Calculated properties

r2SCAN+rVV10 run on Pb(001) on In2O3(110) (bixbyite structure) (remark: this method failed a lab check: a work of adhesion's change between two substrates) finished: work of separation (WoS) = 0.940 J m⁻², work of adhesion (lesser of the work of separation and twice the metal surface energy) = 0.933 J m⁻², contact angle = 0 °